DFT results

formula; space group; theory; B/G ratio; longitudinal wave velocity [km s⁻¹]; S-wave velocity V_S [km s⁻¹]; average sound speed v_avg [km s⁻¹]; T_Debye [K]; minimum lattice thermal conductivity κ_min [W/mK]
KMnBi; P4/nmm, #129; r2SCAN+rVV10; 1.66; 2.89; 1.67; 1.85; 176; 0.35